First-principles data

Within r²SCAN, tetragonal Li$_2$Pd$_6$B in P4/mmm, tetragonal is found to have a net moment of 0.00 μB per formula unit.